First-principles data

formula; space group; case; theory; a-axis lattice thermal conductivity of a single 100 nm grain [W/(m K)]; lattice thermal conductivity along the b axis within a single 100 nm grain [W/(m K)]; c-axis lattice thermal conductivity of a single 100 nm grain [W/(m K)]
CuAl2CrTi2S8; Cm; at 300 K; r2SCAN meta-GGA; 3.6; 3.7; 3.7